Simulation summary

MoO$_6$ScSn (P4$_2$nm, No. 102)
functional: r2SCAN+U
cell volume V: 212.0 Å³
number of formula units Z: 2